GaGe2Sb (I-42d), at 1.5 GPa by DFT-r2SCAN => lowest zone-centre optic mode frequency (negative when imaginary) 62.11 cm⁻¹
GeSi₅ (Imm2), under 4 GPa pressure by DFT-PBEsol => lowest zone-centre optic mode frequency (negative when imaginary) 105.5 cm⁻¹, mean phonon thermal conductivity κ_ph at a temperature of 300 K 52.73 W/m-K, isotopically pure lattice thermal conductivity κ_pure at 300 K, averaged over x, y and z 57.17 W/m-K